Computed values

GaAs/AlAs₁₋ₓPₓ (x = 0.25), (001) orientation, at the in-plane lattice constant of GaAs was studied in HSE06 + spin-orbit coupling, where its band offset CBM(second layer) − CBM(first layer) equals -0.032 eV, its band offset VBM(first layer) − VBM(second layer) equals 0.668 eV, its computed bandgap of the first layer equals 1.304 eV and its computed bandgap of the second layer equals 1.941 eV.
Si0.84375Ge0.15625/Ge on Ge(110) was studied in HSE06 + spin-orbit coupling, where its band offset CBM(second layer) − CBM(first layer) equals 0.363 eV, its band offset VBM(first layer) − VBM(second layer) equals -0.476 eV, its computed bandgap of the first layer equals 0.830 eV and its computed bandgap of the second layer equals 0.716 eV.
Within HSE06 + spin-orbit coupling, CdₓMg₁₋ₓS (x = 0.125)/ZnSe, (001) orientation, at the in-plane lattice constant of GaAs is found to have a band offset CBM(second layer) − CBM(first layer) of -0.324 eV, a band offset VBM(first layer) − VBM(second layer) of -1.408 eV, a computed bandgap of the first layer of 4.050 eV and a computed bandgap of the second layer of 2.318 eV.
InₓGa₁₋ₓAs (x = 0.5625)/In₀.₁₂₅Ga₀.₈₇₅As₀.₄₃₇₅Sb₀.₅₆₂₅, (001) orientation, at the in-plane lattice constant of InP was studied in HSE06 + spin-orbit coupling, where its band offset CBM(second layer) − CBM(first layer) equals 0.450 eV, its band offset VBM(first layer) − VBM(second layer) equals -0.483 eV, its computed bandgap of the first layer equals 0.601 eV and its computed bandgap of the second layer equals 0.568 eV.
Within HSE06 + spin-orbit coupling, AlP₁₋ₓSbₓ (x = 0.625)/AlP₁₋ₓSbₓ (x = 0.75), (001) orientation, at the in-plane lattice constant of InP is found to have a band offset CBM(second layer) − CBM(first layer) of 0.0678 eV, a band offset VBM(first layer) − VBM(second layer) of -0.173 eV, a computed bandgap of the first layer of 1.38 eV and a computed bandgap of the second layer of 1.28 eV.
Within HSE06 + spin-orbit coupling, In0.875Ga0.125As/In0.1875Al0.8125As0.625Sb0.375 on In0.625Al0.375As(001) is found to have a band offset CBM(second layer) − CBM(first layer) of 1.15 eV, a band offset VBM(first layer) − VBM(second layer) of 0.0947 eV, a computed bandgap of the first layer of 0.362 eV and a computed bandgap of the second layer of 1.60 eV.
InAs/AlₓGa₁₋ₓSb (x = 0.75), (110) orientation, at the in-plane lattice constant of InAs was studied in HSE06 + spin-orbit coupling, where its band offset CBM(second layer) − CBM(first layer) equals 1.354 eV, its band offset VBM(first layer) − VBM(second layer) equals -0.368 eV, its computed bandgap of the first layer equals 0.300 eV and its computed bandgap of the second layer equals 1.286 eV.
Within HSE06 + spin-orbit coupling, In₀.₁₂₅Al₀.₀₆₂₅Ga₀.₈₁₂₅Sb/In₀.₈₇₅Al₀.₀₆₂₅Ga₀.₀₆₂₅As, (001) orientation, at the in-plane lattice constant of GaSb is found to have a band offset CBM(second layer) − CBM(first layer) of -0.802 eV, a band offset VBM(first layer) − VBM(second layer) of 0.595 eV, a computed bandgap of the first layer of 0.539 eV and a computed bandgap of the second layer of 0.332 eV.
Within HSE06 + spin-orbit coupling, AlAs/In₀.₆₂₅Al₀.₃₇₅As₀.₁₈₇₅P₀.₈₁₂₅, (001) orientation, at the in-plane lattice constant of AlAs₀.₈₇₅P₀.₁₂₅ is found to have a band offset CBM(second layer) − CBM(first layer) of 0.134 eV, a band offset VBM(first layer) − VBM(second layer) of -0.067 eV, a computed bandgap of the first layer of 1.955 eV and a computed bandgap of the second layer of 2.022 eV.
AlₓGa₁₋ₓSb (x = 0.1875)/AlₓGa₁₋ₓSb (x = 0.375), (001) orientation, at the in-plane lattice constant of GaSb was studied in HSE06 + spin-orbit coupling, where its band offset CBM(second layer) − CBM(first layer) equals 0.176 eV, its band offset VBM(first layer) − VBM(second layer) equals 0.082 eV, its computed bandgap of the first layer equals 0.800 eV and its computed bandgap of the second layer equals 1.058 eV.
β-(InₓGa₁₋ₓ)₂O₃ (x = 0.125)/β-AlₓIn₁₋ₓGaO₃ (x = 0.75), (010) orientation, at the in-plane lattice constant of β-Ga₂O₃ was studied in a dielectric-dependent hybrid + spin-orbit coupling, where its band offset CBM(second layer) − CBM(first layer) equals 0.732 eV, its computed bandgap of the first layer equals 4.85 eV and its computed bandgap of the second layer equals 5.54 eV.
β-(AlₓGa₁₋ₓ)₂O₃ (x = 0.25)/β-Al₀.₂₅In₀.₅Ga₁.₂₅O₃, (010) orientation, at the in-plane lattice constant of β-Ga₂O₃ was studied in a dielectric-dependent hybrid + spin-orbit coupling, where its band offset CBM(second layer) − CBM(first layer) equals -0.777 eV, its computed bandgap of the first layer equals 5.440 eV and its computed bandgap of the second layer equals 4.582 eV.